First-principles data

1. wurtzite MgTe: DFT (PBEsol) unit cell volume (4 atoms) 133.4 Å³, volume per atom 33.35 Å³
2. GaAlP2 (gallium aluminum phosphide) [No. 160]: PET-OMat-S+D3(BJ) (machine-learned potential) unit cell volume (hexagonal axes, 12 atoms) 242.6 Å³
3. orthorhombic SiS2: MACE-MPA-0+D3(BJ) (machine-learned potential) unit cell volume 290.3 Å³, number of atoms in the cell 12, volume per atom 24.19 Å³
4. intermetallic SrYAl4 [No. 216]: PET-OMAD-S (machine-learned potential) unit cell volume 508.0 Å³, number of atoms in the cell 24, volume per atom 21.17 Å³
5. Mg2SbI [No. 122]: DFT (PBEsol) unit cell volume (Z = 4) 569.8 Å³
6. YCr6Ge6 [P6/mmm]: DFT (PBEsol) unit cell volume (13 atoms) 180.9 Å³, volume per atom 13.92 Å³
7. ThCo2Si2 (thorium cobalt silicide) [No. 139]: r2SCAN meta-GGA unit cell volume (Z = 2) 156.5 Å³
8. C1b MnPtSb: DFT (PBE) unit cell volume 241.7 Å³, number of atoms in the cell 12
9. Al5NAs4 [Imm2]: SCAN+rVV10 unit cell volume (Z = 2) 391.8 Å³
10. Y2CoGe3 [Cm]: DFT (PBEsol) unit cell volume 222.4 Å³, number of atoms in the cell 12, volume per atom 18.53 Å³
11. LiLaHfTiO6 [No. 216]: MACE-MPA-0 (machine-learned potential) unit cell volume 508.7 Å³, number of atoms in the cell 40
12. Co3SSe2 [No. 129]: rev-vdW-DF2 unit cell volume (12 atoms) 201.4 Å³, volume per atom 16.78 Å³
13. MgHgSi2P4 [I-4]: r2SCAN meta-GGA unit cell volume 335.8 Å³, number of formula units Z 2
14. intermetallic SrNiIn [No. 62]: r2SCAN meta-GGA unit cell volume 278.9 Å³, number of formula units Z 4
15. Ag2CdGeSe4 [No. 82]: HSE06 hybrid DFT unit cell volume 427.8 Å³, number of formula units Z 2, volume per atom 26.74 Å³
16. CaAgF5 (calcium silver fluoride) [No. 2]: r2SCAN meta-GGA unit cell volume 199.5 Å³, number of formula units Z 2
17. Y2In [P63/mmc]: SevenNet-0 (machine-learned potential) unit cell volume 171.9 Å³, number of formula units Z 2
18. Cu3ZrO4 (copper zirconium oxide) [No. 14]: r2SCAN meta-GGA unit cell volume (64 atoms) 754.6 Å³
19. K2InBiBr6 (potassium indium bismuth bromide) [No. 146]: r2SCAN meta-GGA unit cell volume (hexagonal axes, 30 atoms) 1171 Å³
20. CdZnSeTe [No. 8]: DFT (PBEsol) unit cell volume 448.8 Å³, number of formula units Z 4, volume per atom 28.05 Å³
21. Th5OsAs4 (thorium osmium arsenide) [No. 129]: r2SCAN meta-GGA unit cell volume 537.0 Å³, number of formula units Z 2
22. Cs3PdClF4 [No. 63]: r²SCAN+rVV10 unit cell volume 981.7 Å³, number of formula units Z 4, volume per atom 27.27 Å³
23. Ca3MoO6 [R3]: r2SCAN meta-GGA unit cell volume (hexagonal axes, Z = 3) 398.0 Å³
24. HfWV2C4 [C2/m]: HSE06 hybrid DFT unit cell volume (Z = 2) 159.8 Å³
25. NaHf3N4 [P63/mmc]: DFT (PBEsol) unit cell volume 195.0 Å³, number of formula units Z 2, volume per atom 12.19 Å³
26. intermetallic Ba2AuAl [No. 38]: r2SCAN meta-GGA unit cell volume (Z = 2) 284.3 Å³
27. NaScSn2Cl8 (sodium scandium tin chloride) [No. 10]: r²SCAN+rVV10 unit cell volume (12 atoms) 326.6 Å³
28. Hf2TiS2Se4 [No. 164]: rev-vdW-DF2 unit cell volume 204.4 Å³, number of atoms in the cell 9
29. body-centered cubic Au: revPBE unit cell volume (2 atoms) 37.34 Å³
30. intermetallic Mo2CoGa3 [No. 213]: DFT-LDA unit cell volume (24 atoms) 314.4 Å³
31. Hg2BeBr2Cl2 [No. 5]: r²SCAN+rVV10 unit cell volume (Z = 2) 362.7 Å³, volume per atom 25.91 Å³
32. SrFe2AsP [No. 107]: r2SCAN meta-GGA unit cell volume 188.7 Å³, number of formula units Z 2